When Gd2Re3Si5 (space group P4/mnc, #128) is calculated with r²SCAN, the ΔE_hull is 0.0 meV/atom, the E_coh is 6.00 eV per atom, the DOS at EF is 0.38 per eV per atom, the unenhanced Sommerfeld coefficient γ is 8.9 mJ/(mol K²), the ρ_calc is 10.07 g/cm^3 and the spin-orbit-corrected formation energy per atom is -0.588 eV per atom.
When ordered Ba0.125Sr0.5Ca0.375 (space group P4/nmm, #129) is calculated with r²SCAN, the ΔE_hull is 22 meV/atom, the E_coh is 1.92 eV per atom, the DOS at EF is 0.56 per eV per atom, the unenhanced Sommerfeld coefficient γ is 1.31 mJ/(mol K²) and the ρ_calc is 2.42 g/cm^3.
We ran r²SCAN on Ta2MoCo (space group Fm-3m, #225) and found that its ΔE_hull is 56 meV/atom, its E_coh is 6.71 eV per atom, its DOS at EF is 0.57 per eV per atom, its unenhanced Sommerfeld coefficient γ is 5.40 mJ/(mol K²), its ρ_calc is 13.76 g/cm^3 and its spin-orbit-corrected formation energy per atom is -0.156 eV per atom.
We ran r²SCAN on CaMo6S8 (space group R-3) and found that its ΔE_hull is 0.0 meV/atom, its E_coh is 5.00 eV per atom, its DOS at EF is 0.68 per eV per atom, its unenhanced Sommerfeld coefficient γ is 24.2 mJ/(mol K²) and its ρ_calc is 5.16 g/cm^3.
When VCrC (space group P2_12_12, #18) is calculated with r²SCAN, the ΔE_hull is 128 meV/atom, the E_coh is 5.53 eV per atom, the DOS at EF is 0.59 per eV per atom, the unenhanced Sommerfeld coefficient γ is 4.17 mJ/(mol K²) and the ρ_calc is 6.21 g/cm^3.
When YSc5Ag4 (space group P4/mmm) is calculated with r²SCAN, the ΔE_hull is 45 meV/atom, the E_coh is 3.76 eV per atom, the DOS at EF is 0.78 per eV per atom, the unenhanced Sommerfeld coefficient γ is 18.4 mJ/(mol K²) and the ρ_calc is 5.71 g/cm^3.
When La6SiBi2Te3 (space group C2/m, #12) is calculated with r²SCAN+rVV10, the ΔE_hull is 14 meV/atom, the E_coh is 5.10 eV per atom, the DOS at EF is 0.39 per eV per atom, the unenhanced Sommerfeld coefficient γ is 11.0 mJ/(mol K²), the ρ_calc is 6.72 g/cm^3 and the spin-orbit-corrected formation energy per atom is -1.523 eV per atom.
We ran r²SCAN on La2IrAu (space group P2_1/m, #11) and found that its ΔE_hull is 21 meV/atom, its E_coh is 5.48 eV per atom, its DOS at EF is 0.69 per eV per atom, its unenhanced Sommerfeld coefficient γ is 6.52 mJ/(mol K²), its ρ_calc is 10.62 g/cm^3 and its spin-orbit-corrected formation energy per atom is -0.864 eV per atom.
When TlCuIO6 (space group P312, #149) is calculated with r²SCAN, the ΔE_hull is 15 meV/atom, the E_coh is 3.20 eV per atom, the DOS at EF is 0.17 per eV per atom, the unenhanced Sommerfeld coefficient γ is 3.51 mJ/(mol K²), the ρ_calc is 7.37 g/cm^3 and the spin-orbit-corrected formation energy per atom is -0.481 eV per atom.
When La6FeSn2 (space group Fm-3m, #225) is calculated with r²SCAN, the ΔE_hull is 30 meV/atom, the E_coh is 4.33 eV per atom, the DOS at EF is 0.66 per eV per atom, the unenhanced Sommerfeld coefficient γ is 13.95 mJ/(mol K²), the ρ_calc is 6.73 g/cm^3 and the spin-orbit-corrected formation energy per atom is -0.464 eV per atom.
We ran r²SCAN on Mg2SnN (space group P6_3/mmc, #194) and found that its ΔE_hull is 58 meV/atom, its E_coh is 3.43 eV per atom, its DOS at EF is 0.24 per eV per atom, its unenhanced Sommerfeld coefficient γ is 2.24 mJ/(mol K²), its ρ_calc is 4.46 g/cm^3 and its spin-orbit-corrected formation energy per atom is -0.568 eV per atom.
We ran r²SCAN+rVV10 on Rb3TlCe3Se8 (space group R-3m) and found that its ΔE_hull is 72 meV/atom, its E_coh is 4.24 eV per atom, its DOS at EF is 1.10 per eV per atom, its unenhanced Sommerfeld coefficient γ is 38.8 mJ/(mol K²), its ρ_calc is 5.01 g/cm^3 and its spin-orbit-corrected formation energy per atom is -1.604 eV per atom.
When ZrCuZn5 (space group P4/mmm, #123) is calculated with r²SCAN, the ΔE_hull is 40 meV/atom, the E_coh is 2.62 eV per atom, the DOS at EF is 0.41 per eV per atom, the unenhanced Sommerfeld coefficient γ is 6.79 mJ/(mol K²) and the ρ_calc is 7.24 g/cm^3.
When CaLaIn2 (space group P4/mmm, #123) is calculated with r²SCAN, the ΔE_hull is 19 meV/atom, the E_coh is 3.31 eV per atom, the DOS at EF is 0.52 per eV per atom, the unenhanced Sommerfeld coefficient γ is 4.92 mJ/(mol K²) and the ρ_calc is 5.65 g/cm^3.
We ran r²SCAN on EuMg2FeH8 (space group P-3m1) and found that its ΔE_hull is 0.0 meV/atom, its E_coh is 2.84 eV per atom, its DOS at EF is 0.05 per eV per atom, its unenhanced Sommerfeld coefficient γ is 1.3 mJ/(mol K²) and its ρ_calc is 4.01 g/cm^3.
We ran r²SCAN on CaScPt2Ga (space group I-4m2, #119) and found that its ΔE_hull is 69 meV/atom, its E_coh is 5.13 eV per atom, its DOS at EF is 0.48 per eV per atom, its unenhanced Sommerfeld coefficient γ is 5.60 mJ/(mol K²), its ρ_calc is 8.94 g/cm^3 and its spin-orbit-corrected formation energy per atom is -1.051 eV per atom.
We ran r²SCAN on SrScIn4O8 (space group R3m, #160) and found that its ΔE_hull is 116 meV/atom, its E_coh is 4.97 eV per atom, its DOS at EF is 0.13 per eV per atom, its unenhanced Sommerfeld coefficient γ is 4.2 mJ/(mol K²) and its ρ_calc is 5.88 g/cm^3.
When YPd4Cu3 (space group P4/mmm) is calculated with r²SCAN, the ΔE_hull is 86 meV/atom, the E_coh is 4.43 eV per atom, the DOS at EF is 0.31 per eV per atom, the unenhanced Sommerfeld coefficient γ is 5.92 mJ/(mol K²) and the ρ_calc is 9.78 g/cm^3.
We ran r²SCAN on Na2MnVSe4 (space group P2/m, #10) and found that its ΔE_hull is 0.0 meV/atom, its E_coh is 3.61 eV per atom, its DOS at EF is 0.34 per eV per atom, its unenhanced Sommerfeld coefficient γ is 6.48 mJ/(mol K²) and its ρ_calc is 4.59 g/cm^3.
We ran r²SCAN on Ac5Sn2O12 (space group C2/m) and found that its ΔE_hull is 37 meV/atom, its E_coh is 6.06 eV per atom, its DOS at EF is 0.54 per eV per atom, its unenhanced Sommerfeld coefficient γ is 24.3 mJ/(mol K²), its ρ_calc is 7.93 g/cm^3 and its spin-orbit-corrected formation energy per atom is -2.997 eV per atom.
When CePuP2 (space group R-3m, #166) is calculated with r²SCAN, the ΔE_hull is 0.0 meV/atom, the E_coh is 5.13 eV per atom, the DOS at EF is 1.44 per eV per atom, the unenhanced Sommerfeld coefficient γ is 13.60 mJ/(mol K²), the ρ_calc is 7.59 g/cm^3 and the spin-orbit-corrected formation energy per atom is -1.638 eV per atom.
When CaYIr6B4 (space group Pmmm, #47) is calculated with r²SCAN, the ΔE_hull is 19 meV/atom, the E_coh is 6.84 eV per atom, the DOS at EF is 0.24 per eV per atom, the unenhanced Sommerfeld coefficient γ is 6.7 mJ/(mol K²), the ρ_calc is 13.81 g/cm^3 and the spin-orbit-corrected formation energy per atom is -0.678 eV per atom.
When BaAu2GaSn (space group P4/nmm, #129) is calculated with r²SCAN, the ΔE_hull is 3 meV/atom, the E_coh is 3.63 eV per atom, the DOS at EF is 0.46 per eV per atom, the unenhanced Sommerfeld coefficient γ is 5.35 mJ/(mol K²), the ρ_calc is 9.73 g/cm^3 and the spin-orbit-corrected formation energy per atom is -0.642 eV per atom.
When Tb4Rh7Sb6 (space group Im-3m) is calculated with r²SCAN (remark: 4f levels left out), the ΔE_hull is 0.0 meV/atom, the DOS at EF is 0.47 per eV per atom, the unenhanced Sommerfeld coefficient γ is 18.9 mJ/(mol K²), the ρ_calc is 10.34 g/cm^3 and the spin-orbit-corrected formation energy per atom is -0.965 eV per atom.